PBEsol gives orthorhombic TiTa₃Si₂ [Fmm2, orthorhombic] (+1.5% biaxial strain in the (001) plane) an average volume per atom of 15.9 Å³/atom.
r²SCAN predicts that ReNi [P4/mmm] has an average volume per atom of 12.6 Å³/atom.